Crystal, Space group, Functional, Result
TiBa₄Sb₄, "P4₂/nmc, No. 137", r2SCAN+rVV10, Sb 5p PDOS per atom integrated over occupied states 4.6; mean energy of the filled antimony 5p states measured from the valence band edge -1.23 eV
Ni₂ErB₂C, "I4/mmm, No. 139", r2SCAN, C 2p PDOS per atom integrated over occupied states 3.4; DOS-weighted average of E − E_F over occupied C 2p states -5.14 eV
ScSe, P-6m2, r2SCAN, Sc 3d PDOS per atom integrated over occupied states 1.9; DOS-weighted average of E − E_F over occupied Sc 3d states -2.73 eV; Se 4p PDOS per atom integrated over occupied states 4.7; DOS-weighted average of E − E_F over occupied Se 4p states -4.43 eV
C10H6N2O2, P-1, r2SCAN+rVV10, N 2p PDOS per atom integrated over occupied states 3.5; mean energy of the filled nitrogen 2p states measured from the valence band edge -3.26 eV
GaGeI, "Cmcm, No. 63", r2SCAN+rVV10, Ga 4s PDOS per atom integrated over occupied states 1.2; mean energy of the filled gallium 4s states measured from the valence band edge -7.10 eV; Ga 4p PDOS per atom integrated over occupied states 1.8; Ge 4s PDOS per atom integrated over occupied states 1.3; mean energy of the filled germanium 4s states measured from the valence band edge -9.20 eV; Ge 4p PDOS per atom integrated over occupied states 2.8
C₈H₆ClN₃O₂S₄, "P-1, No. 2", r2SCAN+rVV10, N 2p PDOS per atom integrated over occupied states 3.4; mean energy of the filled nitrogen 2p states measured from the valence band edge -4.03 eV; S 3p PDOS per atom integrated over occupied states 3.4; mean energy of the filled sulfur 3p states measured from the valence band edge -4.01 eV; Cl 3p PDOS per atom integrated over occupied states 5.0; mean energy of the filled chlorine 3p states measured from the valence band edge -3.60 eV
AgRu₂Sc₃, "P4/mmm, No. 123", r2SCAN, Sc 3d PDOS per atom integrated over occupied states 1.8; DOS-weighted average of E − E_F over occupied Sc 3d states -1.97 eV; Ru 4d PDOS per atom integrated over occupied states 7.6; DOS-weighted average of E − E_F over occupied Ru 4d states -2.02 eV; Ag 4d PDOS per atom integrated over occupied states 9.8; DOS-weighted average of E − E_F over occupied Ag 4d states -5.40 eV
CuPt₅Rh₄, "P4/mmm, No. 123", r2SCAN, Rh 4d PDOS per atom integrated over occupied states 8.2; DOS-weighted average of E − E_F over occupied Rh 4d states -2.85 eV; Pt 5d PDOS per atom integrated over occupied states 8.9; DOS-weighted average of E − E_F over occupied Pt 5d states -3.69 eV; Cu 3d PDOS per atom integrated over occupied states 9.7; DOS-weighted average of E − E_F over occupied Cu 3d states -2.48 eV
Cr₂SrF₆, "C2/m, No. 12", r2SCAN+U, Cr 3d PDOS per atom integrated over occupied states 4.3; mean energy of the filled chromium 3d states measured from the valence band edge -1.64 eV; F 2p PDOS per atom integrated over occupied states 5.7; mean energy of the filled fluorine 2p states measured from the valence band edge -5.98 eV
K3ScIn2O6, C2/m, r2SCAN, In 5p PDOS per atom integrated over occupied states 0.7; mean energy of the filled indium 5p states measured from the valence band edge -2.37 eV; O 2p PDOS per atom integrated over occupied states 5.1; mean energy of the filled oxygen 2p states measured from the valence band edge -1.32 eV
C₁₃H₉ClO₄, "P2₁, No. 4", r2SCAN+rVV10, C 2p PDOS per atom integrated over occupied states 2.6; mean energy of the filled carbon 2p states measured from the valence band edge -5.57 eV; H 1s PDOS per atom integrated over occupied states 0.7; mean energy of the filled hydrogen 1s states measured from the valence band edge -5.61 eV; O 2p PDOS per atom integrated over occupied states 4.3; mean energy of the filled oxygen 2p states measured from the valence band edge -4.54 eV
Li2YTl, Fm-3m, r2SCAN, Y 4d PDOS per atom integrated over occupied states 2.2; DOS-weighted average of E − E_F over occupied Y 4d states -1.59 eV; Tl 6s PDOS per atom integrated over occupied states 1.3; DOS-weighted average of E − E_F over occupied Tl 6s states -7.03 eV; Tl 6p PDOS per atom integrated over occupied states 3.1; DOS-weighted average of E − E_F over occupied Tl 6p states -1.71 eV
C14H26CdN2O12, P-1, r2SCAN+rVV10, C 2p PDOS per atom integrated over occupied states 2.7; mean energy of the filled carbon 2p states measured from the valence band edge -4.52 eV; O 2p PDOS per atom integrated over occupied states 4.9; mean energy of the filled oxygen 2p states measured from the valence band edge -3.09 eV
SnMgF₄, "Cmc2₁, No. 36", r2SCAN, Sn 5s PDOS per atom integrated over occupied states 1.8; mean energy of the filled tin 5s states measured from the valence band edge -2.65 eV; Sn 5p PDOS per atom integrated over occupied states 0.8; mean energy of the filled tin 5p states measured from the valence band edge -3.22 eV; F 2p PDOS per atom integrated over occupied states 5.7; mean energy of the filled fluorine 2p states measured from the valence band edge -3.54 eV
K₂Ge₄O₇, "P-3m1, No. 164", r2SCAN, O 2p PDOS per atom integrated over occupied states 5.0; mean energy of the filled oxygen 2p states measured from the valence band edge -3.47 eV
AlIr₂Sr₂, "C2/c, No. 15", r2SCAN, Ir 5d PDOS per atom integrated over occupied states 8.5; DOS-weighted average of E − E_F over occupied Ir 5d states -2.09 eV; Al 3p PDOS per atom integrated over occupied states 2.2; DOS-weighted average of E − E_F over occupied Al 3p states -2.77 eV
RbIF6, R-3, r2SCAN, Rb 4p PDOS per atom integrated over occupied states 6.0; mean energy of the filled rubidium 4p states measured from the valence band edge -8.07 eV; I 5p PDOS per atom integrated over occupied states 1.7; mean energy of the filled iodine 5p states measured from the valence band edge -6.66 eV; F 2p PDOS per atom integrated over occupied states 5.5; mean energy of the filled fluorine 2p states measured from the valence band edge -3.41 eV
Fe₂Cs₃F₉, "P6₃/mmc, No. 194", r2SCAN+U, Cs 5p PDOS per atom integrated over occupied states 6.0; mean energy of the filled cesium 5p states measured from the valence band edge -4.74 eV; Fe 3d PDOS per atom integrated over occupied states 5.5; mean energy of the filled iron 3d states measured from the valence band edge -4.78 eV; F 2p PDOS per atom integrated over occupied states 5.7; mean energy of the filled fluorine 2p states measured from the valence band edge -1.83 eV
GaPt₂Sc₃, "P4/mmm, No. 123", r2SCAN, Ga 4p PDOS per atom integrated over occupied states 2.5; DOS-weighted average of E − E_F over occupied Ga 4p states -2.78 eV
PtCo₂Cs₂Se₄, "Fmmm, No. 69", r2SCAN+rVV10, Se 4p PDOS per atom integrated over occupied states 4.7; mean energy of the filled selenium 4p states measured from the valence band edge -3.56 eV
Cu4AuZn5, P4/mmm, r2SCAN, Cu 3d PDOS per atom integrated over occupied states 9.8; DOS-weighted average of E − E_F over occupied Cu 3d states -3.41 eV; Au 5d PDOS per atom integrated over occupied states 9.8; DOS-weighted average of E − E_F over occupied Au 5d states -5.19 eV; Zn 3d PDOS per atom integrated over occupied states 10; DOS-weighted average of E − E_F over occupied Zn 3d states -7.78 eV
Bi2FeGaO6, Cm, r2SCAN+U, Ga 4s PDOS per atom integrated over occupied states 0.5; mean energy of the filled gallium 4s states measured from the valence band edge -5.88 eV; Ga 4p PDOS per atom integrated over occupied states 0.8; mean energy of the filled gallium 4p states measured from the valence band edge -3.94 eV; O 2p PDOS per atom integrated over occupied states 5.0; mean energy of the filled oxygen 2p states measured from the valence band edge -2.66 eV
HgAg₂SiTeS₃, "Cm, No. 8", r2SCAN+rVV10, Ag 4d PDOS per atom integrated over occupied states 9.8; mean energy of the filled silver 4d states measured from the valence band edge -3.71 eV; Hg 5d PDOS per atom integrated over occupied states 10; mean energy of the filled mercury 5d states measured from the valence band edge -7.16 eV; Si 3p PDOS per atom integrated over occupied states 2.2; Te 5s PDOS per atom integrated over occupied states 1.8
Au₃LaSr, "Cmcm, No. 63", r2SCAN, La 5d PDOS per atom integrated over occupied states 2.2; DOS-weighted average of E − E_F over occupied La 5d states -2.60 eV; La 4f PDOS per atom integrated over occupied states 0.2; DOS-weighted average of E − E_F over occupied La 4f states -2.62 eV; Au 5d PDOS per atom integrated over occupied states 9.7; DOS-weighted average of E − E_F over occupied Au 5d states -4.76 eV